DFT results

r2SCAN run on GaHfTaN4 (space group Imma) finished: unit cell volume = 338.0 Å³, number of atoms in the cell = 28, volume per atom = 12.07 Å³
PBEsol+D3(BJ) run on CdSnZn2Te4 (space group I-4) finished: unit cell volume (Z = 2) = 530.4 Å³
MACE-MPA-0 (machine-learned potential) run on MgSc2CSn (space group P4/mmm) finished: unit cell volume (Z = 1) = 89.40 Å³
PBEsol run on Ba2SrWO6 (space group C2/m) finished: unit cell volume (Z = 2) = 310.5 Å³
PET-OMat-S (machine-learned potential) run on rock-salt InAs (space group Fm-3m) finished: unit cell volume (8 atoms) = 190.0 Å³, volume per atom = 23.75 Å³
rev-vdW-DF2 run on WInOI4 (space group C2/m) finished: unit cell volume = 426.7 Å³, number of formula units Z = 2, volume per atom = 30.48 Å³
rigid-ion Morse (force field) run on calcium titanate-type MgAl2O4 finished: unit cell volume = 238.2 Å³, number of formula units Z = 4, volume per atom = 8.507 Å³
r2SCAN run on TaBO4 (space group I4_1/amd) finished: unit cell volume (24 atoms) = 212.4 Å³
PBEsol run on HgZn3S4 (space group P3m1) finished: unit cell volume = 165.4 Å³, number of formula units Z = 1
r²SCAN+rVV10 run on PbBi6O12 (space group R-3) finished: unit cell volume (hexagonal axes, Z = 3) = 871.0 Å³
PBEsol run on ZrSiS4 (space group I4_1/a) finished: unit cell volume (24 atoms) = 440.5 Å³, volume per atom = 18.35 Å³
HSE06 run on Pb2SrCaS4 (space group P2/m) finished: unit cell volume = 209.1 Å³, number of formula units Z = 1